{"compound": "RhNb", "space_group": "#10", "method": "MACE-MPA-0 (machine-learned potential)", "cell volume V (Z = 3) [Å³]": 96.37}
{"compound": "Ta2Pd3", "space_group": "Fmmm", "method": "PBEsol", "cell volume V (Z = 4) [Å³]": 311.3}
{"compound": "Ir2SrO4", "space_group": "#62", "method": "r2SCAN", "cell volume V (28 atoms) [Å³]": 329.0, "volume per atom [Å³]": 11.75}
{"compound": "ReCr4B5", "space_group": "#63", "method": "PBE", "cell volume V [Å³]": 348.8, "number of formula units Z": 4}
{"compound": "Zr2SrBaO6", "space_group": "#123", "method": "PBEsol", "cell volume V [Å³]": 143.8, "number of formula units Z": 1, "volume per atom [Å³]": 14.38}
{"compound": "PtBeBr6", "space_group": "#20", "method": "r2SCAN", "cell volume V (32 atoms) [Å³]": 1089}
{"compound": "BiCl", "space_group": "#12", "method": "r²SCAN+D4", "cell volume V [Å³]": 504.7, "number of atoms in the cell": 16}
{"compound": "Pt2AuPd5", "space_group": "I4/mmm", "method": "PET-OMAD-S (machine-learned potential)", "cell volume V [Å³]": 238.4, "number of atoms in the cell": 16}
{"compound": "IrPdSi2", "space_group": "Pmn21", "method": "PET-MAD-S 1.6 (machine-learned potential)", "cell volume V (8 atoms) [Å³]": 115.3}
{"compound": "LaLi2CsAs2", "space_group": "#164", "method": "r2SCAN", "cell volume V [Å³]": 164.9, "number of formula units Z": 1, "volume per atom [Å³]": 27.48}
{"compound": "Cu6Al", "space_group": "#12", "method": "PBEsol", "cell volume V (Z = 2) [Å³]": 164.4}
{"compound": "La2PbBr2", "space_group": "#164", "method": "HSEsol", "cell volume V [Å³]": 177.3, "number of formula units Z": 1, "volume per atom [Å³]": 35.46}
{"compound": "Ag4Cd2SiGeSe4Te4", "space_group": "C2", "method": "PBEsol", "cell volume V [Å³]": 899.2, "number of formula units Z": 2, "volume per atom [Å³]": 28.10}
{"compound": "ordered Cd0.75Zn0.25S", "space_group": "#186", "method": "r²SCAN+rVV10", "cell volume V (16 atoms) [Å³]": 375.8}
{"compound": "Mg2Sc3CrS8", "space_group": "R-3m", "method": "r2SCAN", "cell volume V (hexagonal axes) [Å³]": 879.5, "number of atoms in the cell": 42, "volume per atom [Å³]": 20.94}
{"compound": "C15 Al2Y", "method": "BLYP", "cell volume V [Å³]": 504.2, "number of formula units Z": 8}
{"compound": "ordered LaTe0.75S0.25", "space_group": "#166", "method": "r2SCAN", "cell volume V (hexagonal axes, 24 atoms) [Å³]": 766.1}
{"compound": "LaPd6Si6", "space_group": "Ibam", "method": "r2SCAN", "cell volume V [Å³]": 813.8, "number of atoms in the cell": 52}
{"compound": "VMg2O3", "space_group": "#71", "method": "r²SCAN+U", "cell volume V [Å³]": 114.8, "number of formula units Z": 2}
{"compound": "GaYB2O6", "space_group": "#148", "method": "PBEsol", "cell volume V (hexagonal axes) [Å³]": 302.9, "number of formula units Z": 3}
{"compound": "CdS", "space_group": "#136", "method": "r2SCAN", "remark": "doubtful", "cell volume V (8 atoms) [Å³]": 213.9, "volume per atom [Å³]": 26.74}
{"compound": "simple cubic Sb", "method": "PBEsol+D3(BJ)", "cell volume V [Å³]": 27.42, "number of atoms in the cell": 1}
{"compound": "W2VNb", "space_group": "#216", "method": "HSEsol", "cell volume V (Z = 4) [Å³]": 243.7}
{"compound": "Nd3TlCs2Te6", "space_group": "#12", "method": "r²SCAN+rVV10", "cell volume V (24 atoms) [Å³]": 948.5}